According to PBEsol+DMFT at 600 K with a fixed double counting, rhombohedral La₂Co₇ (double counting: fixed, kelvin: 600) has a relative DMFT spectral weight of the magnetic ions at the poorer gap edge (taken as 0 for no gap or a gap set by a wide band) of 0.0 %.

According to PBEsol+DMFT at 600 K with a fixed double counting, rocksalt NiH (double counting: fixed, kelvin: 600) has a relative DMFT spectral weight of the magnetic ions at the poorer gap edge (taken as 0 for no gap or a gap set by a wide band) of 0.0 %.

According to PBEsol+DMFT at 600 K, MnCr2O6 [P42/mnm] (double counting: following, kelvin: 600) has a relative DMFT spectral weight of the magnetic ions at the poorer gap edge (taken as 0 for no gap or a gap set by a wide band) of 0.0 %.

According to PBEsol+DMFT at 600 K, Mn1 O3 Tc1 [R3c, rhombohedral] (double counting: following, kelvin: 600) has a relative DMFT spectral weight of the magnetic ions at the poorer gap edge (taken as 0 for no gap or a gap set by a wide band) of 71 %.

According to PBEsol+DMFT at 600 K with a fixed double counting, Ir2 Mn6 N1 [P4/mmm, tetragonal] (double counting: fixed, kelvin: 600) has a relative DMFT spectral weight of the magnetic ions at the poorer gap edge (taken as 0 for no gap or a gap set by a wide band) of 0.0 %.

At the PBEsol+DMFT at 600 K level, β-MnO₂ [P4₂/mnm, tetragonal] (double counting: following, kelvin: 600) shows a relative DMFT spectral weight of the magnetic ions at the poorer gap edge (taken as 0 for no gap or a gap set by a wide band) of 55 %.

At the PBEsol+DMFT at 600 K with a fixed double counting level, ScMn2FeIr4 [Cmmm] (double counting: fixed, kelvin: 600) shows a relative DMFT spectral weight of the magnetic ions at the poorer gap edge (taken as 0 for no gap or a gap set by a wide band) of 0.0 %.

At the PBEsol+DMFT at 600 K with a fixed double counting level, Mo2FeBe3 [P63/mmc] (double counting: fixed, kelvin: 600) shows a relative DMFT spectral weight of the magnetic ions at the poorer gap edge (taken as 0 for no gap or a gap set by a wide band) of 0.0 %.